rSCAN gives scheelite-type BaWO4 (space group I41/a) (remark: doubtful: it includes the strain energy of another functional's geometry) a heat of formation of -2.87 eV/atom. In experiments on it, the formation enthalpy is -407.7 kcal/mol, or -2.947 eV/atom (298 K).
r2SCAN gives Ga4 Ge1 Pb4 S12 (space group #114) a heat of formation of -0.73 eV/atom.
r2SCAN predicts that Rh4Ir5Pt (space group C2/m) has a heat of formation of -0.02 eV/atom.
r2SCAN+rVV10 gives C26H18N4 (space group #2) a heat of formation of 0.05 eV/atom.